DFT results

* Ta3P (space group P42/n): r2SCAN B_0 231 GPa